First-principles data

| Compound | Symmetry | Theory | Result |
|---|---|---|---|
| H1 Li4 N1 | I41/a | PET-MAD-S 1.6 (machine-learned potential) | volume of the unit cell 230.4 Å³; number of atoms in the cell 24 |
| Nb10 O47 Sr22 | P1 | r2SCAN meta-GGA | volume of the unit cell (Z = 1) 1222 Å³ |
| Ga4 In3 N8 Tl1 | P-4 | r2SCAN meta-GGA | volume of the unit cell (Z = 1) 216.2 Å³ |
| Cl1 O1 V1 | Pmmn | PBE+D3 | volume of the unit cell (Z = 2) 92.34 Å³ |
| Ni1 Si4 Ti1 | R-3m | r2SCAN meta-GGA | volume of the unit cell (hexagonal axes) 263.0 Å³; number of formula units Z 3 |
| Ca1 Pt2 Y1 | Amm2 | r2SCAN meta-GGA | volume of the unit cell (8 atoms) 179.1 Å³ |
| BeGaBS4 | I-4 | HSEsol | volume of the unit cell 231.0 Å³; number of formula units Z 2 |
| TaSi5C6 | P3m1 | PET-OMat-S (machine-learned potential) | volume of the unit cell 133.3 Å³; number of formula units Z 1 |
| Al3 As2 Ga1 N2 | Cmm2 | N12 | volume of the unit cell 245.0 Å³; number of formula units Z 2; volume per atom 15.31 Å³ |
| In1 Pd1 Sr1 | Pnma | DFT (PBEsol) | volume of the unit cell (Z = 4) 289.1 Å³ |
| TaNb2CN2 | Immm | DFT (PBEsol) | volume of the unit cell (Z = 2) 128.2 Å³ |
| Ca2 S4 Sn1 | Pbam | r²SCAN+rVV10 | volume of the unit cell 315.8 Å³; number of formula units Z 2 |
| Hf2 Pt1 S8 Ta1 | P3m1 | vdW-DF2 | volume of the unit cell (Z = 1) 276.2 Å³ |
| Ag1 Li4 Na3 S4 | P-43m | SevenNet-0 (machine-learned potential) | volume of the unit cell (12 atoms) 235.1 Å³ |
| Ca4 Mg1 Sr4 | I4/mmm | r2SCAN meta-GGA | volume of the unit cell (Z = 2) 824.6 Å³ |
| In | Cmce | r²SCAN+rVV10 | volume of the unit cell 227.4 Å³; number of atoms in the cell 8 |
| AlSiP | P3m1 | r2SCAN meta-GGA | volume of the unit cell 123.2 Å³; number of formula units Z 2 |
| SiGeO4 | Pnc2 | DFT (PBEsol) | volume of the unit cell 101.6 Å³; number of formula units Z 2 |
| S2 Sc1 Tl1 | P63/mmc | DFT (PBEsol) | volume of the unit cell 177.6 Å³; number of formula units Z 2 |
| Au1 Cs1 S2 | P4/mbm | HSE06 hybrid DFT | volume of the unit cell 240.0 Å³; number of atoms in the cell 8; volume per atom 30.00 Å³ |
| La4 Mg1 Zn2 | R-3m | PET-MAD-S 1.6 (machine-learned potential) | volume of the unit cell (hexagonal axes, 21 atoms) 599.7 Å³; volume per atom 28.56 Å³ |
| C6H18N4O7S2 | P-1 | r²SCAN+rVV10 | volume of the unit cell 629.0 Å³; number of formula units Z 2 |
| Heusler VFe2Al | - | DFT-LDA | volume of the unit cell 175.0 Å³; number of formula units Z 4 |
| C3 Ga3 Mo4 V2 | C2/c | r2SCAN meta-GGA | volume of the unit cell (48 atoms) 611.0 Å³ |
| Ru1 Sb1 Zr1 | P31m | r2SCAN meta-GGA | volume of the unit cell 172.5 Å³; number of atoms in the cell 9 |
| As1 Li3 | Fm-3m | r2SCAN meta-GGA | volume of the unit cell (Z = 4) 227.8 Å³ |
| Al3 Li4 Zn1 | P-4m2 | r2SCAN meta-GGA | volume of the unit cell (Z = 1) 122.1 Å³; volume per atom 15.26 Å³ |
| Al1 K1 O6 Ti2 | Pmm2 | DFT (PBEsol) | volume of the unit cell (Z = 1) 133.5 Å³ |
| Ga1 Ni2 Y6 | Immm | r2SCAN meta-GGA | volume of the unit cell 893.5 Å³; number of formula units Z 4 |
| Al1 Ga2 In1 Sb4 | R3m | SCAN | volume of the unit cell (hexagonal axes) 728.6 Å³; number of atoms in the cell 24; volume per atom 30.36 Å³ |
| Ga4 Hg1 P4 Se1 | R3m | r2SCAN meta-GGA | volume of the unit cell (hexagonal axes) 651.3 Å³; number of formula units Z 3 |
| Co6 Ni1 Pt1 | P4/mmm | EAM (force field) | volume of the unit cell (Z = 1) 91.62 Å³ |